DFT results

We ran HSE06 on a learned potential's paths on Pd vacancy diffusion in PdN2O6 (P21/c, No. 14) (ion charge: 2, path: the easiest) and found that its migration energy ΔE_m is 1.50 eV. We ran MACE-MPA-0 (machine-learned potential) on Ta2CO (P3m1, No. 156) and found that its frequency of the lowest Γ-point optical mode (negative values denote imaginary frequencies) is 69.81 cm-1. When AgPd2Te6 (C2/m) is calculated with r2SCAN+rVV10, the EFG tensor eigenvalue V_zz for Ag is -4.04 ×10²¹ V/m², the η_Q(Ag) is 0.23, the EFG tensor eigenvalue V_zz for Pd is 1.33 ×10²¹ V/m², the η_Q(Pd) is 0.88, the magnitude of the Pd quadrupole coupling constant is 21.2 MHz and the frequency of the uppermost Pd NQR line is 5.71 MHz. We ran DFT-PBEsol on Cu3RuNi (Imm2, No. 44) and found that its volume is 12 A^3/atom. We ran DFT (r2SCAN) on Bi2TiZr2Sc (I4mm, No. 107) and found that its EFG tensor eigenvalue V_zz for Sc is -3.51 ×10²¹ V/m², its η_Q(Sc) is 0.06, its magnitude of the Sc quadrupole coupling constant is 18.7 MHz, its frequency of the uppermost Sc NQR line is 4.00 MHz, its EFG tensor eigenvalue V_zz for Zr is -6.73 ×10²¹ V/m² and its η_Q(Zr) is 0.31. When Pm3CsF10 (Fm-3m, No. 225) is calculated with hybrid DFT (HSE06) (remark: 4f levels left out), the theoretical direct gap E_g^dir is 9.13 eV. When CoCsF4 (I4/mcm, No. 140) is calculated with r2SCAN+U, the energy above the convex hull is 0.0 meV per atom and the crystallographic density D_x is 4.36 g/cc. When Pd9CoMg2 (P4/mmm, No. 123) is calculated with DFT (r2SCAN), the net magnetic moment μ is 0.0 Bohr magnetons per atom. When NbRuRhPt (Pmmm) is calculated with DFT (r2SCAN), the Fermi-level density of states g(E_F) in the presence of SOC is 0.46 per eV per atom and the cohesive energy including spin-orbit coupling is 6.27 eV per atom. When Lu5N4 (R-3m, No. 166) (on the lattice of Sc5N4) is calculated with rVV10, the frequency of the lowest Γ-point optical mode (negative values denote imaginary frequencies) is 62.56 cm-1. When Ge2Se3 (R-3m) is calculated with r2SCAN+rVV10 (remark: metallic, and in good metals electrons carry most of the heat), the ratio of bulk modulus to shear modulus is 3.21, the longitudinal speed of sound is 3.16 km s⁻¹, the transverse elastic wave velocity v_t is 1.48 km s⁻¹, the mean acoustic wave velocity is 1.67 km s⁻¹, the T_D is 177 K and the minimum lattice thermal conductivity is 0.43 W/(m K). We ran DFT (r2SCAN) on Ti6Ga2O (Fm-3m) and found that its bulk modulus is 146 GPa. We ran r2SCAN+rVV10 on C10H16CoN2O4S4 (P21/c) and found that its energy above the convex hull is 297 meV per atom, its crystal binding energy relative to isolated atoms is 4.33 eV per atom and its crystallographic density D_x is 1.79 g/cc. We ran hybrid DFT (HSE06) on melt-quenched amorphous SiYTaOxNy (Si:Y:Ta = 48:36:16, O:N = 66:34) (remark: a learned potential made the glass) and found that its theoretical electronic gap counting tail states is 3.747 eV. When a C substitutional on P in Sr3P14 (P21/c, No. 14) (site 4e at 0.25 0.0 0.68, in the growth that favours it most) is calculated with r2SCAN with HSE06 band edges, the formation energy (E_F = E_g/2) is 2.10 eV. When Pm-3m NdHg(110) on P63/mcm Y5Si3(10-10) is calculated with r2SCAN+rVV10, the work of separation per unit area is 1.93 J m-2, the shortest interatomic distance across the interface is 2.66 Å and the interfacial contact potential is -0.91 eV. When NdCe2Rb3S6 (C2/m, No. 12) is calculated with r2SCAN+rVV10, the number of electrons in occupied 4p states per Rb atom is 6.0, the DOS-weighted average of E − E_VBM over occupied Rb 4p states is -11.83 eV, the number of electrons in occupied 5d states per Ce atom is 1.7, the number of electrons in occupied 4f states per Ce atom is 1.2, the DOS-weighted average of E − E_VBM over occupied Ce 4f states is -0.32 eV and the number of electrons in occupied 5d states per Nd atom is 1.7. We ran r2SCAN+rVV10 on MoW3Te2Se6 (P-6m2, No. 187) and found that its mean vibrational wavenumber of the W sublattice is 162 cm-1, its mean vibrational wavenumber of the Mo sublattice is 217 cm-1, its mean vibrational wavenumber of the Te sublattice is 145 cm-1 and its mean vibrational wavenumber of the Se sublattice is 197 cm-1. When VScO3 (R-3, No. 148) is calculated with r2SCAN+U, the elastic tensor component C11 is 327 GPa, the elastic tensor component C12 is 178 GPa, the elastic tensor component C13 is 134 GPa, the elastic tensor component C33 is 291 GPa, the elastic tensor component C44 is 87.9 GPa and the elastic tensor component C14 is 8.1 GPa. When Cd2Mg6Ba (P4/mmm, No. 123) is calculated with DFT (r2SCAN), the optical dielectric constant (real part, 633 nm) is -16 and the imaginary relative permittivity (2nk) at 633 nm is 14. We ran MACE-MPA-0+D3(BJ) (machine-learned potential) on SnGe5Se12 (C2, No. 5) (+2% uniaxial strain along [100]) and found that its elastic strain energy is 1.230 meV per atom and its σ_uniaxial (tensile > 0) is 0.692 GPa. We ran hybrid DFT (HSE06) on TiAuAg (I4mm) and found that its frequency of the lowest Γ-point optical mode (negative values denote imaginary frequencies) is 127.5 cm-1. When Pt6PdNi5 (Cmmm, No. 65) is calculated with r2SCAN with spin–orbit coupling, the spin magnetization is 0.52 T. We ran DFT (r2SCAN) on the (100) surface of In2RhLi (Fm-3m, No. 225) (outermost layer LiRh, subsurface 2 In) and found that its electron work function is 3.4 eV. We ran r2SCAN+rVV10 with HSE06 band edges on PrOI(001) (P4/nmm) grown on Cu2O(110) (Pn-3m) (remark: 4f levels left out) and found that its band offset VBM(PrOI) − VBM(Cu2O) is -2.66 eV and its band offset CBM(PrOI) − CBM(Cu2O) is -0.292 eV. We ran DFT (r2SCAN) on the (111) surface of RhNiCoV (Pmmm, No. 47) (outermost layer RhNiCoV, subsurface RhNiCoV) and found that its local magnetic moment of the topmost Rh atoms is 0.43 Bohr magnetons, its local magnetic moment of the topmost Co atoms is 1.84 Bohr magnetons, its local magnetic moment of the topmost Ni atoms is 0.50 Bohr magnetons and its local magnetic moment of the topmost V atoms is 1.61 Bohr magnetons. We ran r2SCAN with spin–orbit coupling on electrons in the conduction band of SnAg2SeS2 (Cmc21, No. 36) (remark: The undoped crystal's own electrons and holes change the coefficient by 10 μV/K or more up to 10¹⁸ per cm³ at 600 K and up to 10¹⁹ at 900 K, and the second set's often at heavier doping and lower temperature too. Those values hang on the gap, and on giving electrons and holes the same relaxation time. r2SCAN usually makes a gap too narrow. HSE06 gives these bands a gap of 1.04 eV) and found that its absolute Seebeck coefficient S(T = 600 K) at doping level N = 1e+18 cm⁻³ is -285 μV/K, its absolute Seebeck coefficient S(T = 600 K) at doping level N = 1e+19 cm⁻³ is -139 μV/K and its absolute Seebeck coefficient S(T = 600 K) at doping level N = 1e+20 cm⁻³ is -50 μV/K. We ran hybrid DFT (HSE06) on Si3O6At (C2/m) and found that its theoretical band gap E_g is 2.2 eV. When ScCo12B6 (R-3m) is calculated with DFT (r2SCAN), the magnitude of the B quadrupole coupling constant is 0.784 MHz and the frequency of the uppermost B NQR line is 0.421 MHz. We ran r2SCAN+rVV10 on luzonite-type GaIn3As4 (P-43m, No. 215) and found that its rigidity modulus is 31.9 GPa, its tensile modulus is 82.0 GPa, its Poisson's ratio is 0.28, its crystallographic density D_x is 5.56 g/cc, its bulk modulus B is 63.1 GPa and its universal anisotropy is 0.61. When V2CdO6 (C2/m, No. 12) is calculated with hybrid DFT (HSE06), the E_form is -2.2 eV per atom. When SnErRbTe3 (P21/m, No. 11) is calculated with r2SCAN+rVV10 shifted to the HSE06 gap, the zero-frequency electronic refractive index is 2.89, the high-frequency relative permittivity is 8.37, the index of refraction at 589 nm is 3.03, the Δn (long-wavelength limit) is 0.590, the optical anisotropy Δn (589 nm) is 0.503 and the direct absorption onset at α = 1 μm⁻¹ is 1.46 eV.